Calculated properties

Formula	Symmetry	Method	Result
CuZn5	Pmma	r2SCAN	unscreened plasma energy of free electrons 8.09 eV; least unscreened plasma energy over polarisations 7.99 eV; lowest plasmon 12.34 eV; plasmonic quality −ε1/ε2 at 633 nm 0.08; sunlight absorbed by an opaque piece 27 %; daylight through a 10 nm film 9 %
monoclinic Ga5Rh2La5	C2/m, #12	r2SCAN	unscreened plasma energy of free electrons 2.46 eV; least unscreened plasma energy over polarisations 2.20 eV; lowest plasmon 12.49 eV; plasmonic quality −ε1/ε2 at 633 nm 0.18; sunlight absorbed by an opaque piece 41 %; daylight through a 10 nm film 28 %
orthorhombic Ga5PdSr2	Cmcm, #63	r2SCAN	unscreened plasma energy of free electrons 3.04 eV; least unscreened plasma energy over polarisations 2.13 eV; lowest plasmon 12.17 eV; plasmonic quality −ε1/ε2 at 633 nm 0.10; sunlight absorbed by an opaque piece 38 %; daylight through a 10 nm film 21 %
Ti10GeSb6	P-31m	r2SCAN	unscreened plasma energy of free electrons 1.95 eV; least unscreened plasma energy over polarisations 1.73 eV; lowest plasmon 17.91 eV; sunlight absorbed by an opaque piece 46 %; daylight through a 10 nm film 30 %; width of hyperbolic range 0.00 eV
monoclinic ZnAu	P2/m, #10	r2SCAN	unscreened plasma energy of free electrons 9.40 eV; least unscreened plasma energy over polarisations 9.22 eV; plasmonic quality −ε1/ε2 at 633 nm 1.0; sunlight absorbed by an opaque piece 18 %; daylight through a 10 nm film 27 %; width of hyperbolic range 0.00 eV
Ca2Cu3InGa4	P-4m2	r2SCAN	unscreened plasma energy of free electrons 5.93 eV; least unscreened plasma energy over polarisations 5.25 eV; lowest plasmon 12.92 eV; plasmonic quality −ε1/ε2 at 633 nm 0.61; sunlight absorbed by an opaque piece 31 %; daylight through a 10 nm film 33 %
orthorhombic Rh2NiLa2Si3	Amm2, #38	r2SCAN	unscreened plasma energy of free electrons 3.16 eV; least unscreened plasma energy over polarisations 2.73 eV; lowest plasmon 14.79 eV; sunlight absorbed by an opaque piece 47 %; daylight through a 10 nm film 31 %; width of hyperbolic range 0.00 eV
BaPd2Zn	Pmmn	r2SCAN	unscreened plasma energy of free electrons 4.00 eV; least unscreened plasma energy over polarisations 2.13 eV; lowest plasmon 6.48 eV; plasmonic quality −ε1/ε2 at 633 nm 0.34; sunlight absorbed by an opaque piece 45 %; daylight through a 10 nm film 41 %